Calculated properties

tetragonal Hg4SrGe3 (space group P4/mmm, #123) was studied in DFT-r2SCAN, where its unit cell volume equals 195.6 Å³, its number of atoms in the cell equals 8 and its volume per atom equals 24.46 Å³. monoclinic AlGa2InP4 (space group Cm, #8) was studied in DFT-PBEsol, where its unit cell volume equals 342.9 Å³ and its number of atoms in the cell equals 16. Within PET-OMat-S (machine-learned potential), rhombohedral Ga3In4P6Sb (space group R3m, #160) is found to have a unit cell volume (hexagonal axes, 42 atoms) of 1064 Å³ and a volume per atom of 25.33 Å³. tetragonal BiPd6Mn (space group P4/mmm, #123) was studied in r2SCAN+rVV10, where its unit cell volume equals 126.4 Å³, its number of formula units Z equals 1 and its volume per atom equals 15.80 Å³. rhombohedral RhCaLiCl6 (space group R3, #146) was studied in DFT-r2SCAN, where its unit cell volume (hexagonal axes, 27 atoms) equals 649.6 Å³. LaNbO4 (space group P-4m2) was studied in DFT-PBE, where its unit cell volume (Z = 1) equals 77.03 Å³. monoclinic Cu2Au6Ag2Mn (space group C2/m, #12) was studied in DFT-PBEsol, where its unit cell volume (Z = 2) equals 345.8 Å³ and its volume per atom equals 15.72 Å³. tetragonal PdFeSc2 (space group P4/mmm, #123) was studied in DFT-r2SCAN, where its unit cell volume (Z = 1) equals 68.28 Å³. Within DFT-PBEsol, cubic K2NiF6 (potassium hexafluoronickelate(IV)) (space group Fm-3m, #225) is found to have a unit cell volume of 524.3 Å³ and a number of atoms in the cell of 36. trigonal PbCa2S3 (space group P-3m1, #164) was studied in DFT-r2SCAN, where its unit cell volume equals 146.6 Å³, its number of atoms in the cell equals 6 and its volume per atom equals 24.44 Å³. NaLiCO3 (space group C2/m) was studied in PBE+D4, where its unit cell volume (Z = 4) equals 262.7 Å³. Within SevenNet-0 (machine-learned potential), tetragonal LaSbTe (space group P4/nmm, #129) is found to have a unit cell volume (6 atoms) of 189.6 Å³ and a volume per atom of 31.61 Å³. Within PET-OMat-S (machine-learned potential), tetragonal GaAlNi12Si2 (space group I4/mmm, #139) is found to have a unit cell volume (32 atoms) of 352.2 Å³. Within DFT-r2SCAN, ScGaAlInO6 (space group R3) is found to have a unit cell volume (hexagonal axes, Z = 3) of 312.1 Å³. Within TM, AlGaS5 (space group I-4) is found to have a unit cell volume (Z = 2) of 277.4 Å³ and a volume per atom of 19.81 Å³. H2SiMoO6 (space group R-3) was studied in DFT-PBE, where its unit cell volume (hexagonal axes, 30 atoms) equals 231.2 Å³ and its volume per atom equals 7.705 Å³. fluorite-type cobalt disilicide (space group Fm-3m, #225) was studied in DFT-r2SCAN, where its unit cell volume equals 150.0 Å³, its number of formula units Z equals 4 and its volume per atom equals 12.50 Å³. Within DFT-PBE, wurtzite cadmium sulfide is found to have a unit cell volume of 104.1 Å³ and a number of atoms in the cell of 4. monoclinic SnSi7 (space group Cm, #8) was studied in GFN1-xTB (tight binding), where its unit cell volume equals 368.0 Å³, its number of formula units Z equals 2 and its volume per atom equals 23.00 Å³. orthorhombic LaY3Sb3Bi (space group Immm, #71) was studied in DFT-PBEsol, where its unit cell volume equals 485.5 Å³ and its number of atoms in the cell equals 16. orthorhombic Nb2TiHfO8 (space group C222, #21) was studied in MACE-MPA-0 (machine-learned potential), where its unit cell volume (24 atoms) equals 314.6 Å³. Within SevenNet-l3i5 (machine-learned potential), cubic Cu3V (space group Fm-3m, #225) is found to have a unit cell volume (Z = 4) of 199.3 Å³. rhombohedral GaSb (gallium antimonide) (space group R-3m, #166) was studied in r2SCAN+D4, where its unit cell volume (hexagonal axes) equals 344.4 Å³ and its number of atoms in the cell equals 12. NbVMo (space group P3m1) was studied in rev-vdW-DF2, where its unit cell volume (3 atoms) equals 47.00 Å³.